Computed values

| formula | space group | theory | electronic DOS at the Fermi energy [per eV per atom] |
|---|---|---|---|
| Fe6W6C | Fd-3m | DFT-r2SCAN | 0.59 |
| Ti2CN | R-3m | DFT-r2SCAN | 0.33 |
| Y6CaTe8 | Fm-3m | r²SCAN+rVV10 | 0.32 |
| Ba2AgAu6Bi | C2/m | DFT-r2SCAN | 0.33 |
| GaNi2Hf2 | Cmmm | DFT-r2SCAN | 0.60 |
| Mo4Ta3 | R-3m | DFT-r2SCAN | 0.44 |
| MoPd14Cu | P4/mmm | DFT-r2SCAN | 0.96 |
| Pt3Ni3Sc2 | Pmmm | DFT-r2SCAN | 0.55 |
| Ir9La2Ca | R-3m | DFT-r2SCAN | 0.75 |
| BaPd6In4 | P-6m2 | DFT-r2SCAN | 0.41 |
| Y6C2O | C2/m | r²SCAN+rVV10 | 0.55 |
| BaRh2Ga2 | Fddd | DFT-r2SCAN | 0.061 |
| Co4CuS8 | F-43m | DFT-r2SCAN | 0.66 |
| AlEr2Si2 | Immm | DFT-r2SCAN | 0.45 |
| NbTa4B6 | Cmmm | DFT-r2SCAN | 0.23 |
| La4Sb2PN2 | C2/m | r²SCAN+rVV10 | 0.28 |
| CaMg2Cu9 | R-3m | DFT-r2SCAN | 0.30 |
| SnMnAu2 | P4/mmm | DFT-r2SCAN | 0.29 |
| Y2Ni4Ga3Al | P-4m2 | DFT-r2SCAN | 0.71 |
| Bi5HfLa3 | P6_3/mcm | r²SCAN+rVV10 | 0.34 |
| Ni2CaGeP | I4mm | DFT-r2SCAN | 0.58 |
| InPd3Sr3 | Cmcm | DFT-r2SCAN | 0.52 |
| Mo6CeS8 | R-3 | DFT-r2SCAN | 0.41 |
| PtRhTa6 | Pm-3 | DFT-r2SCAN | 0.73 |